First-principles data

Ca₅Si₂N₆ (#12), hole trapped by its own lattice distortion by r2SCAN -> E_trap 0.27 eV, height of the level above the top of the valence band 0.82 eV, energy cost of the lattice distortion 0.55 eV, migration barrier 0.07 eV
monoclinic calcium gallate, electron trapped by its own lattice distortion by r2SCAN (remark: no self-trapped carrier was found) -> E_trap 0.00 eV
LaZnSbO (P4/nmm), self-trapped hole by r2SCAN (remark: no self-trapped carrier was found) -> E_trap 0.00 eV
Na3Ag3W2O6F6 (R-3), self-trapped hole by r2SCAN -> E_trap 0.71 eV, height of the level above the top of the valence band 1.50 eV, energy cost of the lattice distortion 0.79 eV
Ba₃In₂O₆ (#139), electron trapped by its own lattice distortion by r2SCAN (remark: no self-trapped carrier was found) -> E_trap 0.00 eV
SrMg₂N₂ (#164), electron trapped by its own lattice distortion by r2SCAN (remark: no self-trapped carrier was found) -> E_trap 0.00 eV
ScInF₄ (#15), electron trapped by its own lattice distortion by r2SCAN -> E_trap 1.08 eV, trap level below the conduction band edge 2.58 eV, energy cost of the lattice distortion 1.50 eV, migration barrier 0.41 eV
Cd₂ZnO₃ (#44), hole trapped by its own lattice distortion by r2SCAN (remark: no self-trapped carrier was found) -> E_trap 0.00 eV
Ra₂In₂O₅ (#46), hole trapped by its own lattice distortion by r2SCAN (remark: no self-trapped carrier was found) -> E_trap 0.00 eV
strontium disulfide (SrS₂) (#140), hole trapped by its own lattice distortion by r2SCAN (remark: no self-trapped carrier was found) -> E_trap 0.00 eV